Q: What does vdW-DF3-opt1 give for PbGaAlS4 [P4/nbm]?
A: The calculated Eg is 1.5 eV.

Measurements on BaTiS3 (hexagonal, P63cm) find a band gap of 0.3 eV (approximate value).
Task: estimate the HISS result for BaTiS3 [P4mm].
Answer: calculated smallest direct gap 1.632 eV

Task: estimate the r²SCAN result for the 119Sn Mössbauer spectrum of SnP2O7 [P21/c].
Answer: Sn IS vs. CaSnO3 or SnO2 -0.32 mm/s, Sn quadrupole splitting 0.05 mm/s, Sn-site Vzz -0.57 ×10²¹ V/m² and Sn quadrupolar asymmetry parameter ηQ 0.41

Q: What does r²SCAN give for C2CoSm [No. 9]?
A: The compression modulus is 177 GPa.

Task: estimate the r2SCAN with spin–orbit coupling result for perovskite LaN3W (remark: The undoped crystal's own electrons and holes change the coefficient by 10 μV/K or more up to 10¹⁸ per cm³ at 900 K, and the second set's often at heavier doping and lower temperature too. Those values hang on the gap, and on giving electrons and holes the same relaxation time. r2SCAN usually makes a gap too narrow. HSE06 gives these bands a gap of 1.91 eV).
Answer: a-axis Seebeck coefficient αa (undoped, T = 900 K) -162 uV/K and intrinsic c-axis thermopower at 900 K -217 uV/K

Q: What does r²SCAN give for AgBeCuGeS4 [No. 82]?
A: The atomic volume is 18 Å^3/atom.

Q: What does r2SCAN and r2SCAN+rVV10 give for alpha-Hg2MoO4 [No. 15]?
A: The static εr is 17.

Task: estimate the r²SCAN result for ClLaNb2O7Rb2 [No. 123].
Answer: energy above the convex hull 19 meV/atom, cohesive energy (E_coh) 5.99 eV/atom and D_calc 4.69 g/cm^3

Q: What does r²SCAN give for the (017) surface of Ba2CdTe3 [Pnma]?
A: The surface energy σ is 0.4 J/m2.

Q: What does PBEsol+DMFT give for Ti3MnAu8 [Immm]?
A: The max. long-lived d moment (PM state) is 3.960 μB and the largest instantaneous d-shell magnetic moment is 4.037 μB.

Q: What does r²SCAN give for CrCsLiO4 [No. 216]?
A: The rigidity modulus is 15 GPa and the Young modulus is 39 GPa.

Q: What does r2SCAN+rVV10 give for amorphous Si–B–C–H (41 at.% Si, 23 at.% B, 25 at.% C and 11 at.% H, ρ = 2.275 g/cm³) (remark: a learned potential made the glass)?
A: The harmonic specific heat at 100 K is 0.232 J/g·K, the harmonic specific heat at 150 K is 0.423 J/g·K, the harmonic specific heat at 200 K is 0.596 J/g·K, the harmonic specific heat at 250 K is 0.742 J/g·K, the harmonic specific heat at 300 K is 0.860 J/g·K and the harmonic specific heat at 400 K is 1.03 J/g·K.

Task: estimate the r²SCAN result for CeRuIn [C2/m].
Answer: absorptive part of the interband relative permittivity at 0.5 eV 39, absorptive part of the interband relative permittivity at 0.75 eV 35, absorptive part of the interband relative permittivity at 1 eV 29, absorptive part of the interband relative permittivity at 1.25 eV 24, absorptive part of the interband relative permittivity at 1.5 eV 22 and absorptive part of the interband relative permittivity at 2 eV 18

Task: estimate the r²SCAN result for BaGa4Ir2Pd [No. 166].
Answer: compression modulus 94 GPa

Task: estimate the GGA-PBEsol result for YScIn2N4 [Pmm2].
Answer: lowest zone-center optical phonon frequency (negative if imaginary) 97.40 cm-1, average ε∞ 9.379 and zero-frequency electronic refractive index (directional average) 3.062

Q: What does r2SCAN+U+rVV10 shifted to the HSE06 gap give for Cl5MnRbSr [No. 15]?
A: The refractive index at 589 nm for light polarized almost perpendicular to the bc plane is 1.61, the index of refraction at 589 nm for light polarized 7° from the c-axis is 1.63 and the nb(589 nm) is 1.63.

Q: What does r²SCAN give for the O 1s core level of C8H8CuN6O4 [No. 14] (reference: IrO2, in space group 136)?
A: The VBM-referenced binding energy (BE) is 532.31 eV, the binding energy shift ΔEB is 2.31 eV, the ΔBE (initial-state contribution) is 0.30 eV and the relaxation contribution to the binding energy shift is 2.02 eV.

Task: estimate the r²SCAN result for SSc2Sn [No. 166].
Answer: hyperbolic spectral bandwidth Δ(ħω) 0.00 eV and mean imaginary part of the interband dielectric function from 800 to 2500 nm 32

Q: What does r²SCAN give for MgHg3S3Te [Pmn21]?
A: The lowest zone-center optical phonon frequency (negative if imaginary) is 18.37 cm-1.

In experiments on B2Ta (P6/mmm), the formation enthalpy is -52 kcal/mol (hexagonal).
Task: estimate the GGA-PBE result for AlB2-type B2Ta [No. 191].
Answer: formation enthalpy -0.7 eV/atom

Q: What does r2SCAN+rVV10 give for GdTe2Tl [No. 166]?
A: The average atomic basin volume of thallium from Bader analysis is 32.0 Å³, the average atomic basin volume of gadolinium from Bader analysis is 19.0 Å³ and the average atomic basin volume of tellurium from Bader analysis is 43.7 Å³.

Task: estimate the r²SCAN result for Cu2GeMgSe4 [No. 121] (evaluated at temperature T = 300 K).
Answer: phonon thermal conductivity along the a axis 5.1 W m⁻¹ K⁻¹, LTC along the b-axis 5.1 W m⁻¹ K⁻¹ and LTC along the c-axis 4.4 W m⁻¹ K⁻¹

Task: estimate the r2SCAN+rVV10 result for amorphous B–C–N–H (48 at.% B, 8 at.% C, 39 at.% N and 5 at.% H, ρ = 3.013 g/cm³) (remark: a learned potential made the glass; the glass is under strong stress).
Answer: harmonic specific heat at 100 K 0.0899 J/g·K, harmonic specific heat at 150 K 0.234 J/g·K, harmonic specific heat at 200 K 0.416 J/g·K, harmonic specific heat at 250 K 0.609 J/g·K, harmonic specific heat at 300 K 0.796 J/g·K and harmonic specific heat at 400 K 1.11 J/g·K

Task: estimate the HSEsol result for Mg substituting for Sc in Sc2Mn3Al [R-3m] (1 in 8) (remark: doubtful: the cell isn't fully relaxed).
Answer: electronic density of states near the Fermi level (within about 0.4 eV) 0.499 states/eV per atom

Q: What does r²SCAN give for Ca2O8P2Pd [No. 12]?
A: The band-gap shift per unit pressure is 13.5 meV/GPa, the calculated V(dE_g/dV) is -1.06 eV, the calculated derivative of the smallest direct gap with respect to ln V is -1.02 eV and the hydrostatic bulk modulus is 78.7 GPa.

Q: What does HSE06 give for Br6CsHoIn2 [No. 146] (remark: 4f levels left out)?
A: The calculated Eg is 3.9 eV.

Q: What does r2SCAN+rVV10 with HSE06 band edges give for MoSSe/WS2 bilayer?
A: The conduction band offset Ec(top layer) − Ec(bottom layer) is 0.137 eV.

Task: estimate the r²SCAN result for Ag6GeO8S [No. 141].
Answer: calculated Eg 0.0 eV

Task: estimate the r2SCAN0 result for Ca2F12Li2LuNd [No. 143].
Answer: atomic volume 11 Å^3/atom

Q: What does r²SCAN give for Bi2CuKS4 [No. 36]?
A: The Raman shift of the strongest line is 52 cm-1, the integrated intensity of the strongest Raman line as a percentage of the total is 23, the scattering efficiency per unit path length and solid angle of the strongest Raman peak is 18000 ×10⁻⁹ per cm per sr, the total Raman scattering efficiency S is 78000 ×10⁻⁹ per cm per sr and the ⟨ε∞⟩ is 9.91.

Task: estimate the HSE06 result for Fr4Se4U [No. 121].
Answer: calculated Eg 2.8 eV

Task: estimate the rVV10 result for Al4MgSr [No. 191].
Answer: electronic density of states near the Fermi level (within about 0.2 eV) 0.517 states/eV per atom